First-principles data

DFT-r2SCAN gives RhNbO4 in I41md a stiffness coefficient c$_{11}$ of 498 GPa, a stiffness coefficient c$_{12}$ of 33.2 GPa, a stiffness coefficient c$_{13}$ of 186 GPa, a stiffness coefficient c$_{33}$ of 367 GPa, a stiffness coefficient c$_{44}$ of 90.4 GPa and a stiffness coefficient c$_{66}$ of 31.9 GPa.
DFT-PBEsol predicts that LaZrPd2Sb2 in P-3m1 has a lowest optical phonon frequency at Γ (imaginary shown as negative) of 52.65 1/cm, a basal-plane resistivity due to electron-phonon scattering at 300 K of 96.35 μΩ cm, a 300 K lattice-scattering resistivity along c of 99.01 μΩ cm, an e-ph coupling constant of 0.522 and an electronic mean free path ℓ at 300 K of 2.690 nm.
DFT-r2SCAN gives Cu2 S1 Te2 in #12 a lowest optical phonon frequency at Γ (imaginary shown as negative) of 44.19 1/cm.
DFT-r2SCAN gives ordered W$_{1.5}$Mo$_{0.5}$Ru in #65 a lowest optical phonon frequency at Γ (imaginary shown as negative) of -49.10 1/cm.
DFT-r2SCAN gives Nb2 S4 V1 in #12 a bare plasma frequency ω$_{pl}$ of 1.63 eV, a √⟨v_F²⟩ of 2.59 ×10⁵ m/s, a λ × ρ$_{0}$ of 53.6 ×10⁻¹⁶ Ω m², a lowest Drude plasma frequency of 0.90 eV, a highest plasma frequency ω$_{p}$ in any direction of 2.23 eV and a figure of merit ρλ along the optimal transport axis of 32.2 ×10⁻¹⁶ Ω m².
DFT-HSE06 predicts that In$_{\mathrm{Cd}}$ in ordered Cd$_{0.8}$Zn$_{0.2}$Se in #160 (site 3a at 0 0 0.4) has a charge-state transition level (+/0) referenced to the VBM of 1.55 eV and a charge-state transition level (+/0) under the CBM of 0.02 eV.
DFT-r2SCAN predicts that Ag5 Cl6 Na1 in #12 has an E$_{hull}$ of 2 meV/atom, an atomization energy per atom of 2.82 eV per atom and a density of 5.00 g/cm³.
r2SCAN+rVV10 gives Fr2 Ge1 O1 S2 in #12 an E$_{hull}$ of 0.0 meV/atom, a density of 5.17 g/cm³ and a SOC-corrected formation energy of -1.397 eV per atom.
r2SCAN+rVV10 gives Cu1 Ni2 Se3 in #11 a ⟨V$_{Bader}$⟩(Cu) of 11.9 Å^3, a ⟨V$_{Bader}$⟩(Ni) of 11.0 Å^3 and a ⟨V$_{Bader}$⟩(Se) of 24.2 Å^3.
DFT-r2SCAN gives Mn1 Mo1 Ta2 in #225 a density of 13.76 g/cm³, a mean distance to the closest neighbouring atom of 2.719 angstrom, an a-axis lattice constant of 6.280 angstrom and a mean distance d$_{avg}$ of the 8 nearest atoms from the Mn site of 2.719 angstrom.
DFT-PBEsol predicts that Ga1 Ni1 O3 in #194 has a formation energy of -1.28 eV per atom.
DFT-r2SCAN gives the (101) surface of Ag3Sn in I4/mmm (ending in half a plane of Sn over Ag) a work function Φ of 4.44 eV.
r2SCAN with HSE06 band edges predicts that V$_{\mathrm{N}}$ in Cr1 N3 Sr2 in #2 (site 2i at 0.4 0.84 0.91) has a relaxation energy E$_{rel}$ (hole capture, initial charge 0) of 0.39 eV, an average phonon energy ⟨ħω⟩ for hole trapping at a defect of charge 0 of 71 meV, a lower bound to the Huang-Rhys S factor for hole capture at a centre in charge state 0 of 5.5, a classical barrier ΔE$_{b}$ for non-radiative hole capture in the 0 charge state of 0.49 eV and an E$_{em}$ (radiative h⁺ capture, initial charge 0) of 0.87 eV.
DFT-HSE06 predicts that Zn$_{\mathrm{Ga}}$ in Ag1 Cd2 Ga1 S2 Se2 in #6 (1 in 4) has a substitutional energy of 0.09 eV.
vdW-DF3-opt2 predicts that Al1 Ba1 Ge1 Zn2 in #42 has a V/N of 21.7 Å3/atom.
DFT-r2SCAN predicts that LaYPtZn in Amm2 has a ⟨V$_{Bader}$⟩(La) of 24.0 Å^3, a ⟨V$_{Bader}$⟩(Y) of 17.7 Å^3, a ⟨V$_{Bader}$⟩(Pt) of 32.3 Å^3 and a ⟨V$_{Bader}$⟩(Zn) of 24.1 Å^3.
WC gives Be3 Se3 Te1 Zn1 in #6 (remark: doubtful: it includes the strain energy of another functional's geometry) a formation energy of -0.61 eV per atom.
DFT-r2SCAN predicts that PdPuO4 in P21/c has a nearest-neighbour bond length d(Pd–O) of 2.00 angstrom and a nearest-neighbour bond length d(Pu–O) of 2.03 angstrom.
DFT-r2SCAN gives NbVNi in Amm2 an optical absorption per unit volume of a small spherical particle in water between 400 and 700 nm of 10 μm²/μm³ and an optical absorption per unit volume of a small spherical particle in water between 700 and 1350 nm of 3.2 μm²/μm³.
DFT-HSE06 predicts that 4H-zinc(II) selenide (started as P63mc (form 2)) (remark: doubtful: it includes the strain energy of another functional's geometry) has a formation energy of -0.86 eV per atom. Experimentally, ZnSe (zincblende, F-43m) has a formation enthalpy of -163.2 kJ/mol (300 K).
r2SCAN+rVV10 gives TlCuThSe3 in Cmcm an EFG V$_{zz}$ (Th) of 7.22 ×10²¹ V/m², an EFG asymmetry parameter η at the Th site of 0.92, a Th quadrupolar coupling constant C$_{Q}$ (absolute value) of 543 MHz and a highest NQR transition frequency for Th of 145 MHz.
DFT-r2SCAN predicts that a (100)-oriented surface of Fe5 Si3 in #229 (outermost layer FeSi$_{3}$, subsurface 4 Fe) has a work function Φ of 4.43 eV.
r2SCAN+rVV10 gives C9H9N3O5 in P-1 an energy separation between the two highest valence bands of 0.01 eV.
r2SCAN+rVV10 gives ZnInGaTe4 in I-4 an electron effective mass m$_{n}$* (density of states) of 0.74 m_e, an effective DOS N$_{c}$ (T = 300 K) of 1.6e+19 cm^-3, an E$_{CB2}$ − E$_{CB1}$ of 0.07 eV, a valence-band hole effective mass of 0.48 m_e, a DOS effective mass m*$_{DOS}$ (holes) of 1.3 m_e and a valence-band effective DOS at 300 K of 3.7e+19 cm^-3.